- Ta2Ni3S8 [Pbam], Ni vacancy, site 2a at 0 0 0, in the growth that favours it most: r2SCAN with HSE06 band edges formation energy with Fermi level at valence band top (charge 0) 1.89 eV, formation energy with Fermi level at valence band top (charge -2) 3.17 eV
- IrBr2I2 [Cmmm, orthorhombic]: r2SCAN+D3(BJ) formation energy -0.46 eV per atom
- CaPd3Si2 [P6/mmm, hexagonal]: DFT (PBEsol) formation energy -0.79 eV per atom
- Ba2Gd(BO3)2Cl [P21/m]: DFT (r2SCAN) elastic constant (C11) 172 GPa, elastic constant (C12) 43.8 GPa, elastic constant (C13) 55.3 GPa, elastic constant (C22) 147 GPa, elastic constant (C23) 56.7 GPa, elastic constant (C33) 83.0 GPa
- Cs2O(10-14) with a Pb2ZrTiO6(110) [perovskite (100)] overlayer: r2SCAN+rVV10 work of separation 1.93 J/m², shortest distance across 1.79 Å, interface dipole 3.31 eV
- Sr2Rh2Ga [Immm]: DFT (r2SCAN) electrons per atom (filled shells, Rh 4d) 8.8, band centre from the Fermi level (filled shells, Rh 4d) -1.87 eV, electrons per atom (filled shells, Ga 4s) 1.4, band centre from the Fermi level (filled shells, Ga 4s) -6.56 eV, electrons per atom (filled shells, Ga 4p) 2.2, band centre from the Fermi level (filled shells, Ga 4p) -2.74 eV
- Zr5SnGe2 [I4/mcm, tetragonal]: DFT (r2SCAN) mean interband ε2 from 800 to 2500 nm 30
- LaRhCuGaSn [P4/nmm, tetragonal]: DFT (r2SCAN) colour CIELAB (L*) 78, colour CIELAB (a*) 1, colour CIELAB (b*) 9, colour CIELAB (C*) 9
- Cu2CoMn3(PO4)6 [P1, triclinic]: r2SCAN+U theoretical least direct gap 0.61 eV
- La3Ni8Cu [R3m, rhombohedral]: DFT (r2SCAN) volume 15.1 Å³ per atom
- BiInS2 [R-3m, rhombohedral]: r2SCAN+rVV10 permittivity at 633 nm (ε1) 19, permittivity at 633 nm (ε2) 28
- LaPd2As2 [I4/mmm, tetragonal]: DFT (r2SCAN) states at the Fermi level 0.30 per eV per atom
- Pd4Cu5Au2 [C2/m, monoclinic]: DFT (r2SCAN) mean interband ε2 from 800 to 2500 nm 29
- FeCu2Al3 [P4/mmm, tetragonal]: DFT (r2SCAN) volume 12.5 Å³ per atom
- In2Al5P3As4 [R3m, rhombohedral]: r2SCAN+D4 volume 23.1 Å³ per atom
- Sr2SnSe3 [P-3m1, trigonal]: DFT (PBEsol) volume 29.0 Å³ per atom
- SnO [P4/nmm, tetragonal], W diffusing interstitially, tetragonal, q = +2, unpaired electrons: 2: hybrid DFT (HSE06) (remark: The search reached its limit of time before it had tried every likely hop, so a lower path is likelier than usual; r2SCAN's barrier changed by +0.36 eV from the smaller supercell to the larger, so it may not be converged in the cell's size; If the spin changes on the way, to 0 unpaired electrons, the barrier in r2SCAN could be as low as 2.15 eV; If the spin changes on the way, to 0 unpaired electrons, the barrier in HSE06 could be as low as 2.08 eV) migration barrier (within the (0 0 1) plane) 2.47 eV
- AuCuSn2 [P1, triclinic]: DFT (PBEsol) density of states within about 0.4 eV of the Fermi level 0.370 states/eV per atom
- BaZr2F10 [C2/c, monoclinic]: DFT (r2SCAN) shear modulus 15.7 GPa, Young's modulus 41.6 GPa, Poisson ratio 0.32, density 4.24 g/cm³, hydrostatic bulk modulus 38.3 GPa, universal anisotropy index 3.6; vs lab value: BaZr2F10 (β): density = 4.35 g/cm³
- KYPaS4 [Imma]: r2SCAN+rVV10 magnetic moment 0.14 μB per atom
- CsS2O4 [P21/c]: DFT (r2SCAN) energy above hull 35 meV/atom, cohesive energy 4.06 eV/atom, density 3.03 g/cm³
- Zn2SnSiN4 [P21, monoclinic]: r2SCAN+rVV10 volume 11.7 Å³ per atom
- W0.641Te0.359S2 [R3m], random alloy: r2SCAN+rVV10 (remark: The cell didn't keep the structure that is given, since its atoms moved up to 0.9 Å from their sites, so its values are those of a distorted form) volume 21.0 Å³ per atom
- BiOCl/CdPSe3 vdW heterojunction: r2SCAN+rVV10 binding energy 11.4 meV/Å², spacing 3.45 Å, interface dipole -0.0341 eV